Computed values

CB electrons in ordered In0.5Ga0.25Al0.25Te (C2, No. 5) was studied in r²SCAN + SOC (remark: The undoped crystal's own electrons and holes change the coefficient by 10 μV/K or more up to 10¹⁹ per cm³ at 600 K and up to 10¹⁹ at 900 K, and the second set's often at heavier doping and lower temperature too. Those values hang on the gap, and on giving electrons and holes the same relaxation time. r2SCAN usually makes a gap too narrow. HSE06 gives these bands a gap of 0.70 eV), where its highest power factor over relaxation time (300 K) equals 38 ×10¹⁰ W/(m K² s), its highest power factor over relaxation time (600 K) equals 79 ×10¹⁰ W/(m K² s) and its highest power factor over relaxation time (900 K) equals 100 ×10¹⁰ W/(m K² s).
Eu2MnSi2O7 (P-421m) was studied in r²SCAN+U, where its elastic constant (C11) equals 142 GPa, its elastic constant (C12) equals 85.1 GPa, its elastic constant (C13) equals 58.9 GPa, its elastic constant (C33) equals 136 GPa, its elastic constant (C44) equals 34.3 GPa and its elastic constant (C66) equals 44.6 GPa.
Ti4NbCo (P4/mmm, No. 123) (sheared by +4.5% between the [001] and [100] axes) was studied in PBEsol+DMFT, where its largest lasting moment of a d shell in the paramagnet equals 0.316 μB, its largest instantaneous moment of a d shell equals 1.780 μB and its mass enhancement of the quasiparticles equals 1.264.
Mg migration by the vacancy mechanism in Y2O3 (bixbyite, on Y's site, paired with a vacancy of Y, charge -4) was studied in DFT-r2SCAN (remark: The guest and the vacancy have formal charges of one sign, so they may repel, and be kept together only by the definition; this method missed its lab check), where its migration barrier (in all three dimensions) equals 2.31 eV.
glassy 80.4ZnO·8.7In2O3·10.9WO3 was studied in r²SCAN with HSE06's shift (remark: a learned potential made the glass), where its refractive index at 633 nm equals 2.108.
Ti3Rh6Al (P21/m, No. 11) was studied in DFT-r2SCAN, where its plasma frequency equals 2.20 eV, its rms Fermi velocity equals 2.18 ×10⁵ m/s, its resistivity times mean free path equals 25.0 ×10⁻¹⁶ Ω m², its lowest plasma frequency equals 1.85 eV, its highest plasma frequency equals 2.60 eV and its resistivity times mean free path along best axis equals 17.9 ×10⁻¹⁶ Ω m².
NaErSe2 (R-3m) was studied in DFT-r2SCAN, where its electron mass (in the ab plane) equals 0.44 m_e and its electron mass (along c) equals 0.71 m_e.
Within DFT-HSE06, KAgHfF6 (P312) is found to have a calculated band gap of 5.36 eV.
Ba3Sc2Cr2As2O5 (I4/mmm, No. 139) (under biaxial strain of -3% in the (100) plane, other dimensions fixed) was studied in DFT-PBEsol, where its density of states within about 0.4 eV of the Fermi level equals 0.277 states/eV per atom, its largest spin moment on one atom equals 2.438 μB and its mean in-plane stress, positive in tension equals -6.786 GPa.
Within r²SCAN+rVV10, Y2SiCl2 (P-3m1) (at 300 K) is found to have a frequency below which heat is carried in 100 nm grains (50%) of 82 cm-1 and a frequency below which heat is carried in 100 nm grains (90%) of 169 cm-1.
CB electrons in Ba2LaTaO6 (P21/c, No. 14) was studied in r²SCAN + SOC, where its highest power factor over relaxation time (300 K) equals 16 ×10¹⁰ W/(m K² s), its highest power factor over relaxation time (600 K) equals 46 ×10¹⁰ W/(m K² s) and its highest power factor over relaxation time (900 K) equals 72 ×10¹⁰ W/(m K² s).
Zr2Co3Zn (R-3m, No. 166) was studied in DFT-r2SCAN, where its interband ε2 (3 eV) equals 18 and its interband ε2 (5 eV) equals 7.7.
Within r²SCAN+rVV10, Sn(100)/MgF2(101) is found to have a spacing of 2.87 Å.
Within DFT-PBEsol, AgHg2GaSe3S (Cm, No. 8) is found to have a calculated band gap of 0.00 eV.
Be3N2 (Ia-3, No. 206) was studied in DFT-r2SCAN (remark: without LO-TO splitting), where its highest zone-center phonon frequency equals 1006 cm-1.
Sc2GeO5 (C2/c, No. 15) was studied in DFT-r2SCAN, where its electron density of states mass equals 1.2 m_e, its effective density of conduction states at 300 K equals 3.4e+19 per cm³, its distance to the next conduction band equals 0.19 eV, its hole mass equals 3.0 m_e, its hole density of states mass equals 4.8 m_e and its effective density of valence states at 300 K equals 2.7e+20 per cm³.